SeTe [Cmcm] by r2SCAN+rVV10 → tellurium 5s density of states at the Fermi energy per eV per tellurium atom 0.039, tellurium 5p density of states at the Fermi energy per eV per tellurium atom 0.39, selenium 4p density of states at the Fermi energy per eV per selenium atom 0.57
HfMoSb₄ [Cm] by r2SCAN → hafnium 5d density of states at the Fermi energy per eV per hafnium atom 0.11, molybdenum 4d density of states at the Fermi energy per eV per molybdenum atom 0.13, antimony 5s density of states at the Fermi energy per eV per antimony atom 0.004, antimony 5p density of states at the Fermi energy per eV per antimony atom 0.038
NPtZr₂ [Cmcm] by r2SCAN → zirconium 4d density of states at the Fermi energy per eV per zirconium atom 0.89, platinum 5d density of states at the Fermi energy per eV per platinum atom 0.36, nitrogen 2p density of states at the Fermi energy per eV per nitrogen atom 0.13
Tm2Fe2Si2C [C2/m] by r2SCAN → thulium 5d density of states at the Fermi energy per eV per thulium atom 0.32, iron 3d density of states at the Fermi energy per eV per iron atom 0.58, silicon 3p density of states at the Fermi energy per eV per silicon atom 0.15, carbon 2p density of states at the Fermi energy per eV per carbon atom 0.10
F₁₂Hg₄Rb₃ [Im-3] by r2SCAN → mercury 5d density of states at the Fermi energy per eV per mercury atom 0.48, fluorine 2p density of states at the Fermi energy per eV per fluorine atom 0.27
CuInPdPt [Pmmm] by r2SCAN → palladium 4d density of states at the Fermi energy per eV per palladium atom 0.13, platinum 5d density of states at the Fermi energy per eV per platinum atom 0.14, copper 3d density of states at the Fermi energy per eV per copper atom 0.091, indium 5s density of states at the Fermi energy per eV per indium atom 0.088, indium 5p density of states at the Fermi energy per eV per indium atom 0.23
In₂Ni₉Ti [P4/mmm] by r2SCAN → titanium 3d density of states at the Fermi energy per eV per titanium atom 0.26, nickel 3d density of states at the Fermi energy per eV per nickel atom 0.93, indium 5s density of states at the Fermi energy per eV per indium atom 0.067, indium 5p density of states at the Fermi energy per eV per indium atom 0.12
EuNiSi₂ [Cmcm] by r2SCAN → europium 5d density of states at the Fermi energy per eV per europium atom 0.41, europium 4f density of states at the Fermi energy per eV per europium atom 0.97, nickel 3d density of states at the Fermi energy per eV per nickel atom 0.32, silicon 3p density of states at the Fermi energy per eV per silicon atom 0.23
Ga₃Ir₂La₂ [C2/m] by r2SCAN → lanthanum 5d density of states at the Fermi energy per eV per lanthanum atom 0.66, lanthanum 4f density of states at the Fermi energy per eV per lanthanum atom 0.090, iridium 5d density of states at the Fermi energy per eV per iridium atom 0.38, gallium 4s density of states at the Fermi energy per eV per gallium atom 0.044, gallium 4p density of states at the Fermi energy per eV per gallium atom 0.37
Y2AgAl [P4/mmm] by r2SCAN → yttrium 4d density of states at the Fermi energy per eV per yttrium atom 0.75, silver 4d density of states at the Fermi energy per eV per silver atom 0.071, aluminum 3p density of states at the Fermi energy per eV per aluminum atom 0.33
AuIn₄Ir₂ [R-3m] by r2SCAN → iridium 5d density of states at the Fermi energy per eV per iridium atom 0.52, gold 5d density of states at the Fermi energy per eV per gold atom 0.067, indium 5s density of states at the Fermi energy per eV per indium atom 0.067, indium 5p density of states at the Fermi energy per eV per indium atom 0.37
Ti2NbNi2Zn2 [R-3m] by r2SCAN → titanium 3d density of states at the Fermi energy per eV per titanium atom 0.71, niobium 4d density of states at the Fermi energy per eV per niobium atom 1.42, nickel 3d density of states at the Fermi energy per eV per nickel atom 0.44, zinc 3d density of states at the Fermi energy per eV per zinc atom 0.013
BaPdSr [Imma] by r2SCAN → barium 5d density of states at the Fermi energy per eV per barium atom 0.61, strontium 4d density of states at the Fermi energy per eV per strontium atom 0.48, palladium 4d density of states at the Fermi energy per eV per palladium atom 0.034
CuIn₂Zr₆ [P-62m] by r2SCAN → zirconium 4d density of states at the Fermi energy per eV per zirconium atom 1.22, copper 3d density of states at the Fermi energy per eV per copper atom 0.16, indium 5s density of states at the Fermi energy per eV per indium atom 0.022, indium 5p density of states at the Fermi energy per eV per indium atom 0.37
PdPt₆Zn₂ [C2/m] by r2SCAN → palladium 4d density of states at the Fermi energy per eV per palladium atom 0.89, platinum 5d density of states at the Fermi energy per eV per platinum atom 1.02, zinc 3d density of states at the Fermi energy per eV per zinc atom 0.013
TlEu2Se3 [Immm] by r2SCAN+rVV10 → thallium 6s density of states at the Fermi energy per eV per thallium atom 0.26, thallium 6p density of states at the Fermi energy per eV per thallium atom 0.039, europium 5d density of states at the Fermi energy per eV per europium atom 0.079, europium 4f density of states at the Fermi energy per eV per europium atom 2.81, selenium 4p density of states at the Fermi energy per eV per selenium atom 0.25
Cu₅Ga [P-62m] by r2SCAN → copper 3d density of states at the Fermi energy per eV per copper atom 0.090, gallium 4s density of states at the Fermi energy per eV per gallium atom 0.078, gallium 4p density of states at the Fermi energy per eV per gallium atom 0.41
AgRhSr₄ [C2/c] by r2SCAN → strontium 4d density of states at the Fermi energy per eV per strontium atom 0.54, rhodium 4d density of states at the Fermi energy per eV per rhodium atom 0.24, silver 4d density of states at the Fermi energy per eV per silver atom 0.020
Al₁₂Y₁₇ [I-43m] by r2SCAN → yttrium 4d density of states at the Fermi energy per eV per yttrium atom 0.63, aluminum 3p density of states at the Fermi energy per eV per aluminum atom 0.23
Rh₄Ti₅W [P4/mmm] by r2SCAN → titanium 3d density of states at the Fermi energy per eV per titanium atom 0.85, tungsten 5d density of states at the Fermi energy per eV per tungsten atom 0.59, rhodium 4d density of states at the Fermi energy per eV per rhodium atom 0.58
Ni5Cu4 [I4/mmm] by r2SCAN → nickel 3d density of states at the Fermi energy per eV per nickel atom 1.35, copper 3d density of states at the Fermi energy per eV per copper atom 0.20
BiMn₂O₆Sr [Cm] by r2SCAN+U → strontium 4d density of states at the Fermi energy per eV per strontium atom 0.003, bismuth 6s density of states at the Fermi energy per eV per bismuth atom 0.004, bismuth 6p density of states at the Fermi energy per eV per bismuth atom 0.004, manganese 3d density of states at the Fermi energy per eV per manganese atom 0.29, oxygen 2p density of states at the Fermi energy per eV per oxygen atom 0.069
FeRh₂Si [I4/mmm] by r2SCAN → rhodium 4d density of states at the Fermi energy per eV per rhodium atom 0.22, iron 3d density of states at the Fermi energy per eV per iron atom 0.35, silicon 3p density of states at the Fermi energy per eV per silicon atom 0.16
Co₆S₈Sr [R-3] by r2SCAN → strontium 4d density of states at the Fermi energy per eV per strontium atom 0.068, cobalt 3d density of states at the Fermi energy per eV per cobalt atom 0.90, sulfur 3p density of states at the Fermi energy per eV per sulfur atom 0.24